Calculated properties

omega-phase zirconium, Si at infinite dilution by r2SCAN meta-GGA (remark: it replaces Zr) -> enthalpy of solution from the pure element -0.70 eV, ΔH_soln (at solute saturation) 1.78 eV, solute-induced volume change -9.7 Å³ per solute atom
rocksalt vanadium nitride, dilute O replacing N (O_N) by r2SCAN meta-GGA (remark: with a chemical potential of -1.58 eV for the replaced atom) -> enthalpy of solution from the pure element -3.62 eV
epsilon1-copper germanide, dilute B replacing Ge (BGe) by r2SCAN meta-GGA (remark: with a chemical potential of 0.0 eV for the replaced atom) -> enthalpy of solution from the pure element 1.73 eV
Cr23C6-type Co23B6, Al at infinite dilution by r2SCAN meta-GGA (remark: it replaces Co; with a chemical potential of 0.0 eV for the replaced atom) -> enthalpy of solution from the pure element -1.16 eV